SiGe (Pmma) | PET-OMAD-S (machine-learned potential) | transverse elastic wave velocity in the polycrystal: 3.384 km s⁻¹ | Debye temperature from elastic wave velocities: 404.1 K
Ca2LaPt3 (Cmmm) | DFT-r2SCAN | modulus of elasticity in shear: 29.4 GPa | elastic modulus (E): 78.6 GPa | Poisson ratio (ν): 0.34 | density ρ: 10.1 g/cm^3 | bulk modulus (K): 79.7 GPa | universal anisotropy: 0.04
LaGa2 (P6/mmm) | DFT-r2SCAN | intraband plasma frequency: 3.89 eV | rms electron group velocity at EF: 5.52 ×10⁵ m/s | electrical resistivity times electron MFP: 18.6 ×10⁻¹⁶ Ω m² | lowest plasma frequency ωp: 3.30 eV | maximum Drude plasma frequency: 4.15 eV | ρλ along the most favorable axis: 16.6 ×10⁻¹⁶ Ω m²
YSc2MgCu4 (R-3m) | DFT-r2SCAN | intraband plasma frequency: 3.72 eV | rms electron group velocity at EF: 3.94 ×10⁵ m/s | electrical resistivity times electron MFP: 15.5 ×10⁻¹⁶ Ω m² | lowest plasma frequency ωp: 3.62 eV | maximum Drude plasma frequency: 3.92 eV | ρλ along the most favorable axis: 14.3 ×10⁻¹⁶ Ω m²
Li2HfF6 (P-31m), at 3 GPa | DFT-PBEsol | static εr: 9
MgCu3S2Te2 (R3m) | DFT-PBEsol | enthalpy of formation: -0.4 eV/atom
Y3IrAg2In3 (P-62m) | DFT-r2SCAN | yttrium electric field gradient (Vzz): 2.21 ×10²¹ V/m² | asymmetry parameter η of the Y EFG tensor: 0.34 | silver electric field gradient (Vzz): 9.37 ×10²¹ V/m² | asymmetry parameter η of the Ag EFG tensor: 0.00 | indium electric field gradient (Vzz): 2.13 ×10²¹ V/m² | asymmetry parameter η of the In EFG tensor: 0.63
W (Pm-3n), W migration by the vacancy mechanism, path: the easiest that leads in all three directions | r2SCAN on a learned potential's paths | energy barrier for 3D migration: 2.80 eV